We ran r2SCAN+rVV10 on monoclinic SrGeBr₄ in P2/m and found that its net moment per formula unit is 0.00 μB.

We ran optB88-vdW on monoclinic Na₂ScFeO₄ in P2/m (remark: other calculations of this phase find no net moment) and found that its net moment per formula unit is 4.90 μB.

We ran B3LYP on beta-FeB in Pnma and found that its net moment per formula unit is 2.81 μB.

When Sc3Pt5Bi4 in P-43m is calculated with r2SCAN+rVV10, the net moment per formula unit is 0.68 μB.

We ran GGA-PBE on TaPt2 in Cmcm and found that its net moment per formula unit is 0.00 μB.

When orthorhombic MgV₂Ni₃Sb₃ in Imm2 is calculated with r²SCAN, the net moment per formula unit is 0.00 μB.

We ran GGA-PBEsol on tetragonal HfVCoSi₂ in I4̄m2 (remark: another spin order may be lower) and found that its net moment per formula unit is 2.37 μB.

When C15 ZrCo₂ is calculated with r2SCAN+rVV10, the net moment per formula unit is 2.02 μB.

We ran r2SCAN+rVV10 on trigonal NiAgSn₂ in P3̄m1 and found that its net moment per formula unit is 0.00 μB.

When NaGaSn in P-6m2 is calculated with r²SCAN, the net moment per formula unit is 0.00 μB.

When ilmenite-type ZnMnO₃ is calculated with r2SCAN+U, the net moment per formula unit is 3.0 μB.

When tetragonal Nb₂Fe₃ in I4/mmm is calculated with GGA-PBEsol (remark: another spin order may be lower), the net moment per formula unit is 4.42 μB.

We ran r²SCAN on rock salt thallium bromide in Fm3̄m and found that its net moment per formula unit is 0.00 μB.

We ran r²SCAN on orthorhombic Be₂B₂O₅ in Ccc2 and found that its net moment per formula unit is 0.00 μB.

We ran r²SCAN on Mn2Ta5 in I4/mmm (remark: another spin order may be lower) and found that its net moment per formula unit is 5.34 μB.

When Zn(OH)2·3H2O in P1 is calculated with r2SCAN+rVV10, the net moment per formula unit is 0.00 μB.

We ran r²SCAN on tetragonal MnB₄O₆N in I4̄m2 and found that its net moment per formula unit is 4.00 μB.

When tetragonal Zr₄CrFe₃ in P4/mmm is calculated with r²SCAN (remark: doubtful: the cell isn't fully relaxed; another spin order may be lower), the net moment per formula unit is 4.21 μB.

We ran r²SCAN on monoclinic BeB₂O₄ in Pc and found that its net moment per formula unit is 0.00 μB.

When monoclinic Rb₂ScInO₄ in P2/m is calculated with r²SCAN, the net moment per formula unit is 0.00 μB.

When monoclinic LiGaW₂O₈ in P2/c is calculated with r²SCAN, the net moment per formula unit is 0.00 μB.

When SiPF7 in R3m is calculated with r2SCAN+rVV10, the net moment per formula unit is 0.00 μB.

We ran r²SCAN on rhombohedral HfVF₆ in R3̄ and found that its net moment per formula unit is 0.00 μB.

We ran r2SCAN+U on Ni3Fe4(PO4)6 in P-1 and found that its net moment per formula unit is 0.00 μB.